Computed values

## hexagonal TaZrB$_4$ [P6/mmm, #191]
PET-OMAD-S (machine-learned potential) results
lowest zone-center optical phonon frequency (negative if imaginary): 165.0 cm⁻¹
directionally averaged linear coefficient of thermal expansion (CTE) at room temperature: 8.288 ppm/K
α$_{⊥c}$(300 K): 6.790 ppm/K
CTE ∥ c at room temperature: 11.28 ppm/K
Grüneisen constant γ at room temperature: 1.960
molar heat capacity at constant pressure and 300 K: 100.80 J/(mol K)

## orthorhombic SrY$_2$NiO$_5$ [Pnma, #62]
PET-OMat, harmonic, on a structure that the potential relaxed and DFT didn't results
upper edge divided by lower edge of the lowest-frequency gap in the phonon spectrum computed with a machine-learning force field (1 without a gap): 1.01
vibrational zero-point energy calculated with a machine learning force field: 52.5 meV atom⁻¹
vibrational entropy at 298 K by a learned potential: 211.5 J/(mol K)